First-principles data

We ran r²SCAN on orthorhombic SrCa3Pb2 (Pmc21) and found that its unit cell volume is 411.2 Å³ and its number of formula units Z is 2. We ran optB88-vdW on trigonal HfPtS2Se2 (P-3m1) and found that its unit cell volume is 136.9 Å³ and its number of atoms in the cell is 6. We ran GGA-PBEsol on orthorhombic Ga3AlAs4 (Amm2) and found that its unit cell volume is 368.2 Å³, its number of formula units Z is 2 and its volume per atom is 23.01 Å³. We ran r²SCAN on Zr2As2O (C2/m) and found that its unit cell volume (Z = 4) is 400.3 Å³. We ran r²SCAN on monoclinic Sc2Ta3Ir5 (P21/m) and found that its unit cell volume is 1302 Å³ and its number of atoms in the cell is 80. When trigonal Pt2NiTe6 (P-31m) is calculated with SevenNet-0 (machine-learned potential), the unit cell volume is 232.9 Å³ and the number of formula units Z is 1. We ran r2SCAN+rVV10 on orthorhombic K2ReN3 (Cmcm) and found that its unit cell volume is 393.8 Å³ and its number of formula units Z is 4. We ran GFN1-xTB (tight binding) on MoWSSe3 (P3m1) (remark: doubtful: it relaxed to a cell whose proportions differ from the given one's by over 8%) and found that its unit cell volume is 112.4 Å³ and its number of formula units Z is 1.